First-principles data

SnWO₅ (Pmc2₁, no. 26) by DFT (PBEsol) => unit cell volume 230.3 Å³, number of formula units Z 2
CuCdAlS₃ (Cm, no. 8) by SevenNet-0 (machine-learned potential) => unit cell volume (12 atoms) 251.7 Å³